DFT results

r²SCAN+rVV10 gives LaSn2S4 (Cmcm) an interband ε2 at 3 eV of 11 and an interband ε2 at 5 eV of 13.
r2SCAN gives Ga5Zn2Sc4 (P2/m) an interband ε2 at 3 eV of 15 and an interband ε2 at 5 eV of 10.
r2SCAN predicts that SnIrRhMg (F-43m) has an interband ε2 at 0.5 eV of 30, an interband ε2 at 0.75 eV of 31, an interband ε2 at 1 eV of 27, an interband ε2 at 1.25 eV of 23, an interband ε2 at 1.5 eV of 19 and an interband ε2 at 2 eV of 15.
r²SCAN+rVV10 gives Ba2VSe5 (Cm) an interband ε2 at 3 eV of 5.1 and an interband ε2 at 5 eV of 4.9.
r2SCAN gives ordered Cu3Sn0.5Si0.5 (Pmm2) an interband ε2 at 3 eV of 16 and an interband ε2 at 5 eV of 6.8.
r2SCAN gives Zn3Pd4Si (I4/mmm) an interband ε2 at 0.5 eV of 58, an interband ε2 at 0.75 eV of 34, an interband ε2 at 1 eV of 15, an interband ε2 at 1.25 eV of 8.0, an interband ε2 at 1.5 eV of 5.2 and an interband ε2 at 2 eV of 4.9.
r2SCAN predicts that Pd9SrAs2 (I41/amd) has an interband ε2 at 3 eV of 10 and an interband ε2 at 5 eV of 4.5.
r2SCAN gives CaLaRhAu (Amm2) an interband ε2 at 3 eV of 11 and an interband ε2 at 5 eV of 5.7.
r2SCAN gives Mg3Ir3Ga2B (P-62m) an interband ε2 at 3 eV of 15 and an interband ε2 at 5 eV of 8.9.
r²SCAN+U gives Cr3YRa2O8 (P4/mmm) an interband ε2 at 0.5 eV of 0.05, an interband ε2 at 0.75 eV of 0.13, an interband ε2 at 1 eV of 0.22, an interband ε2 at 1.25 eV of 1.1, an interband ε2 at 1.5 eV of 1.5 and an interband ε2 at 2 eV of 0.96.
r2SCAN gives ordered In0.4Ga0.6 (R-3m) an interband ε2 at 3 eV of 5.2 and an interband ε2 at 5 eV of 1.1.
r2SCAN gives Sn2AlPd4Sr (R-3m) an interband ε2 at 3 eV of 6.4 and an interband ε2 at 5 eV of 5.3.
r2SCAN gives Cu2Y (Imma) an interband ε2 at 3 eV of 10 and an interband ε2 at 5 eV of 5.1.
r2SCAN gives Ag2Rh2La3Ge4 (Immm) an interband ε2 at 3 eV of 11 and an interband ε2 at 5 eV of 8.0.
r2SCAN predicts that MnCuSr2O3S (P4/nmm) has an interband ε2 at 3 eV of 1.2 and an interband ε2 at 5 eV of 4.3.
r2SCAN predicts that SnCo2Sc2 (Immm) has an interband ε2 at 3 eV of 13 and an interband ε2 at 5 eV of 7.9.
r²SCAN+rVV10 predicts that La4As3Te (Pmmm) has an interband ε2 at 3 eV of 7.7 and an interband ε2 at 5 eV of 8.5.
r2SCAN gives PaLi6O6 (R-3m) an interband ε2 at 0.5 eV of 7.5, an interband ε2 at 0.75 eV of 1.5, an interband ε2 at 1 eV of 2.2, an interband ε2 at 1.25 eV of 1.4, an interband ε2 at 1.5 eV of 2.1 and an interband ε2 at 2 eV of 1.3.
r2SCAN gives PdPtZn (Cmcm) an interband ε2 at 3 eV of 9.4 and an interband ε2 at 5 eV of 5.5.
r2SCAN gives Ga9Hf2Mg (P4/mmm) an interband ε2 at 3 eV of 17 and an interband ε2 at 5 eV of 7.9.
r2SCAN predicts that SnCuMg3 (Pmma) has an interband ε2 at 3 eV of 7.7 and an interband ε2 at 5 eV of 2.4.
r2SCAN gives Zr4NbAu3 (P4/mmm) an interband ε2 at 3 eV of 11 and an interband ε2 at 5 eV of 9.5.
r2SCAN predicts that Au4Ba2Ge5 (Fmmm) has an interband ε2 at 3 eV of 13 and an interband ε2 at 5 eV of 6.2.
r2SCAN predicts that PdRhMg2 (Fm-3m) has an interband ε2 at 0.5 eV of 14, an interband ε2 at 0.75 eV of 18, an interband ε2 at 1 eV of 24, an interband ε2 at 1.25 eV of 28, an interband ε2 at 1.5 eV of 25 and an interband ε2 at 2 eV of 16.